Calculated properties

Q: What does r²SCAN+rVV10 give for monoclinic AlFrS3 (P21/c)?
A: The energy above the ground-state hull is 19 meV/atom, the density is 4.00 g/cc and the ΔH_f (incl. SOC) is -1.206 eV per atom.

Q: What does r²SCAN+rVV10 give for tetragonal MnCsSb (P4/nmm)?
A: The energy above the ground-state hull is 0.0 meV/atom, the atomisation energy per atom is 2.88 eV per atom, the density is 5.16 g/cc and the ΔH_f (incl. SOC) is -0.539 eV per atom.

Q: What does r²SCAN+rVV10 give for SnGe3Se4 (Pm)?
A: The energy above the ground-state hull is 30 meV/atom, the atomisation energy per atom is 3.58 eV per atom, the density is 5.53 g/cc and the ΔH_f (incl. SOC) is -0.268 eV per atom.

Q: What does r2SCAN give for huntite-type NdGa3B4O12 (remark: 4f levels left out)?
A: The energy above the ground-state hull is 8 meV/atom and the density is 4.99 g/cc.